First-principles data

r2SCAN predicts that monoclinic BeYbF4 [#14] has a closest Be–F contact distance of 1.54 Å and a closest Yb–F contact distance of 2.39 Å.
r2SCAN gives a (11-22)-oriented surface of trigonal Ti6O [#163] (terminated by 3 Ti, with O beneath) a mean of the two principal surface stresses (tension positive) of 1.8 N/m.
PBEsol gives PbBrCl [Cmmm] (on the lattice of CaBrCl) a calculated smallest valence-to-conduction band gap at the same k-point of 2.295 eV.
r2SCAN gives orthorhombic PtRhNiTi [#47] a net magnetization of 0.15 T and a spin polarisation at the Fermi level of -58 %.
r2SCAN predicts that the (101) surface of SrAg2Sn2 [I4/mmm] (ending in half a plane of Sr over Ag) has a surface energy per unit area of 0.72 J/m^2.
r2SCAN gives WNiPt14 [P4/mmm] an average QTAIM atomic volume of W of 12.1 Å3, an average QTAIM atomic volume of Ni of 9.9 Å3 and an average QTAIM atomic volume of Pt of 15.6 Å3.
LDA gives monoclinic Y4GaInSb6 [#8] a density of electronic states g(E) within roughly 0.4 eV on either side of the Fermi level of 0.235 states/eV per atom.
r2SCAN gives tetragonal Al2Zn9Ca [#141] an average QTAIM atomic volume of Ca of 14.5 Å3, an average QTAIM atomic volume of Zn of 17.1 Å3 and an average QTAIM atomic volume of Al of 12.0 Å3.
r2SCAN + spin-orbit coupling gives holes in BaAu2GeTe4 [I222] (remark: The undoped crystal's own electrons and holes change the coefficient by 10 μV/K or more up to 10¹⁹ per cm³ at 300 K, up to 10²⁰ at 600 K and up to 10²⁰ at 900 K, and the second set's often at heavier doping and lower temperature too. Those values hang on the overlap, and on giving electrons and holes the same relaxation time. r2SCAN can close a real gap. HSE06 gives these bands a gap of 0.11 eV) a maximum PF/τ at 300 K of 3.5 ×10¹⁰ W/(m K² s), a maximum PF/τ at 600 K of 7.3 ×10¹⁰ W/(m K² s) and a maximum PF/τ at 900 K of 11 ×10¹⁰ W/(m K² s).
r2SCAN with HSE06 band edges predicts that Cl on O's site in Li2HfO3 [C2/c] (site 8f at 0.23 0.42 0.51) has an unpaired electron number in the q = +1 state of 0.00 and an unpaired electron number in the q = 0 state of 1.
HSE06 predicts that cubic BiPdNp [#216] has a calculated E_g of 0.27 eV.
r2SCAN+rVV10 gives 1L-PtS2 contacted by Cu(100) an energy per unit area to separate the interface into unrelaxed slabs of 1.344 J/m^2, an interlayer distance of 2.074 Å and a contact work function of 4.651 eV.
r2SCAN predicts that tetragonal Ga2Ir2Ba [#139] has a plasma energy of 2.58 eV, a Fermi-surface rms average of v_F of 5.07 ×10⁵ m/s, a bulk resistivity × electron mean free path of 42.1 ×10⁻¹⁶ Ω m², a lowest free-carrier plasma energy of 2.36 eV, an ω_p,max of 2.69 eV and a figure of merit ρλ along the optimal transport axis of 41.4 ×10⁻¹⁶ Ω m².
r2SCAN predicts that tetragonal CaZrAs2O8 [#119] has a formation energy relative to the convex hull of 9 meV/atom, an energy of cohesion of 5.40 eV per atom and a crystallographic density D_x of 4.58 g/cc.
In experiments on Ti2Bi2O7 (Fd-3m), the band gap is 2.9 eV (powder). r2SCANh predicts that monoclinic Ti2Bi2O7 [#4] has a calculated E_g of 3.73 eV.
a dielectric-dependent hybrid + spin-orbit coupling predicts that the β-In0.5Al1.5O3/β-Ga1.25Al0.75O3 interface grown on β-Ga2O3(001) (remark: this method failed a lab check: barrier for holes) has a barrier height for holes going from β-In0.5Al1.5O3 to β-Ga1.25Al0.75O3 of -0.196 eV.